Calculated properties

r²SCANh gives WAg8Ge7Si8P24 (Cm) a cell volume V (96 atoms) of 1922 Å³ and a volume per atom of 20.02 Å³.
SCAN+rVV10 gives AuTeH (P-1) a unit cell volume (6 atoms) of 142.4 Å³ and a volume per atom of 23.73 Å³.
PET-OMat-S (machine-learned potential) predicts that K2CdGeSe3S (Cm) has a volume of the conventional unit cell (Z = 2) of 454.0 Å³.
PET-OMat-S (machine-learned potential) gives In2Ga2P3Sb (Pm) a unit cell volume of 205.6 Å³ and a number of atoms in the cell of 8.
MACE-MPA-0 (machine-learned potential) predicts that Ca3Nb2O8 (C2/m) has a cell volume (26 atoms) of 404.0 Å³.
rMS-RPBEl predicts that CsRbK2Zn2O4 (Amm2) has a unit-cell volume of 506.6 Å³ and a number of formula units Z of 2.
PET-OMAD-S (machine-learned potential) gives Ba2CuO2I (R-3m) a unit cell volume (hexagonal axes, Z = 3) of 487.1 Å³.
r²SCAN+rVV10 gives Rb3DyCl6 (P2_1/c) a cell volume V of 659.8 Å³ and a number of atoms in the cell of 20.
r²SCAN predicts that BaSr2(PO4)2 (R-3m) has a unit-cell volume (hexagonal axes) of 520.6 Å³ and a number of atoms in the cell of 39.
MACE-MPA-0 (machine-learned potential) predicts that rocksalt titanium carbide (Fm-3m) has a cell volume V (8 atoms) of 81.32 Å³.
r²SCAN+rVV10 gives Hf3TiO8 (P-4m2) a unit cell volume (12 atoms) of 126.8 Å³ and a volume per atom of 10.57 Å³.
r²SCAN gives SNGS (Sr3Ga3NbSi2O14) (P321) a unit cell volume of 303.1 Å³ and a number of atoms in the cell of 23.
HSE06 predicts that Dy6MoO12 (R-3) has a cell volume (hexagonal axes, 57 atoms) of 763.8 Å³ and a volume per atom of 13.40 Å³.
r²SCAN gives Mg2Ga (P-62m) a unit cell volume of 176.6 Å³, a number of atoms in the cell of 9 and a volume per atom of 19.63 Å³.
AM05 predicts that InAl2N3 (I-4m2) has a unit cell volume of 145.0 Å³, a number of atoms in the cell of 12 and a volume per atom of 12.09 Å³.
PBEsol gives AlAg (Pm-3m) a cell volume V of 32.39 Å³, a number of formula units Z of 1 and a volume per atom of 16.19 Å³.
PBE+D3(BJ) predicts that Sc4SbAs3Se8Te4 (R3m) has a volume of the conventional unit cell (hexagonal axes, 60 atoms) of 1475 Å³ and a volume per atom of 24.58 Å³.
PBE predicts that Co3Pd (C2/m) has a volume of the conventional unit cell of 97.74 Å³ and a number of atoms in the cell of 8.
MACE-MPA-0 (machine-learned potential) predicts that MgZn2O3 (P6_3mc) has a conventional cell volume of 147.9 Å³ and a number of formula units Z of 2.
r²SCAN gives UNiCuSi2 (I-4m2) a unit cell volume (10 atoms) of 153.4 Å³.
LDA predicts that ScBi3Se6 (R3m) has a conventional cell volume (hexagonal axes) of 795.3 Å³ and a number of atoms in the cell of 30.
HSE06 gives YAP (yttrium orthoaluminate) a cell volume V of 202.6 Å³, a number of formula units Z of 4 and a volume per atom of 10.13 Å³.
LDA predicts that BAlSb2 (R3m) has a volume of the conventional unit cell (hexagonal axes, 12 atoms) of 273.1 Å³ and a volume per atom of 22.76 Å³.
PBEsol predicts that CaMn2Ge2 (I4/mmm) has a volume of the unit cell of 167.9 Å³ and a number of formula units Z of 2.